Simulation summary

At the G0W0 from r2SCAN (with r2SCAN's spin-orbit coupling added) level, Ca4PdO6 (R-3c) shows a calculated least direct gap by G0W0 with spin-orbit coupling of 3.97 eV and a calculated excess of the least direct gap over the band gap by G0W0 with spin-orbit coupling of 0.00 eV. According to G0W0 from r2SCAN (with r2SCAN's spin-orbit coupling added), LuAM (LuAM) has a calculated least direct gap by G0W0 with spin-orbit coupling of 6.39 eV and a calculated excess of the least direct gap over the band gap by G0W0 with spin-orbit coupling of 0.04 eV. According to G0W0 from r2SCAN (with r2SCAN's spin-orbit coupling added), LaAuO (P4/nmm) has a calculated least direct gap by G0W0 with spin-orbit coupling of 1.18 eV and a calculated excess of the least direct gap over the band gap by G0W0 with spin-orbit coupling of 0.54 eV. According to G0W0 from r2SCAN (with r2SCAN's spin-orbit coupling added), ordered ZnTe0.2Se0.8 (I-4) has a calculated least direct gap by G0W0 with spin-orbit coupling of 2.48 eV and a calculated excess of the least direct gap over the band gap by G0W0 with spin-orbit coupling of 0.00 eV.